LiAg [Cmcm]
functional: PET-MAD-S 1.6 (machine-learned potential)
unit cell volume (Z = 4): 134.3 Å³